{"formula": "Nb2Mo2SSe7", "sg": "P3m1, trigonal", "xc": "GFN1-xTB (tight binding)", "cell volume V [Å³]": 222.2, "number of formula units Z": 1}
{"formula": "HfAgZn2", "sg": "Fm-3m, cubic", "xc": "DFT (PBEsol)", "cell volume V (Z = 4) [Å³]": 255.7}
{"formula": "CdGeP2 chalcopyrite", "xc": "DFT (r2SCAN)", "volume of the unit cell [Å³]": 359.0, "number of formula units Z": 4}
{"formula": "BaPdSi", "sg": "P213, cubic", "xc": "DFT (r2SCAN)", "unit cell volume (Z = 4) [Å³]": 301.1}
{"formula": "Li2FeCoO4", "sg": "Imm2", "xc": "PET-OMat-S (machine-learned potential)", "unit-cell volume (Z = 4) [Å³]": 276.0, "volume per atom [Å³]": 8.624}
{"formula": "BaSrRuSnO6", "sg": "I-4", "xc": "DFT (PBE)", "cell volume V [Å³]": 273.6, "number of atoms in the cell": 20}
{"formula": "D022 TaNi3", "xc": "HISS", "volume of the conventional unit cell [Å³]": 94.23, "number of atoms in the cell": 8, "volume per atom [Å³]": 11.78}
{"formula": "SrCa3S4", "sg": "R-3m", "xc": "LAK", "unit cell volume (hexagonal axes) [Å³]": 592.1, "number of atoms in the cell": 24}
{"formula": "Mn2Fe3Pd7", "sg": "Fmmm, orthorhombic", "xc": "PET-OMat-S (machine-learned potential)", "remark": "not the ground state", "cell volume V (48 atoms) [Å³]": 698.6}
{"formula": "SrZnP2", "sg": "I-4m2, tetragonal", "xc": "r2SCAN+rVV10", "unit cell volume [Å³]": 167.5, "number of formula units Z": 2}
{"formula": "AlAg2InO4", "sg": "P-3m1, trigonal", "xc": "DFT (PBEsol)", "unit-cell volume [Å³]": 101.8, "number of formula units Z": 1, "volume per atom [Å³]": 12.73}
{"formula": "Ga2Si2O7", "sg": "Fd-3m, cubic", "xc": "hybrid DFT (HSE06)", "conventional cell volume (88 atoms) [Å³]": 751.1}
{"formula": "GaBP2", "sg": "P-4m2, tetragonal", "xc": "PET-OMAD-S (machine-learned potential)", "unit cell volume [Å³]": 61.65, "number of atoms in the cell": 4}
{"formula": "In2AlGaO6", "sg": "R3, rhombohedral", "xc": "DFT (PBE)", "cell volume V (hexagonal axes) [Å³]": 337.9, "number of formula units Z": 3}
{"formula": "Ba2SrGaO", "sg": "P4/mmm, tetragonal", "xc": "hybrid DFT (HSE06)", "unit-cell volume [Å³]": 153.0, "number of formula units Z": 1, "volume per atom [Å³]": 30.60}
{"formula": "ThFeAl", "sg": "Imma", "xc": "DFT (r2SCAN)", "unit cell volume (12 atoms) [Å³]": 234.1, "volume per atom [Å³]": 19.51}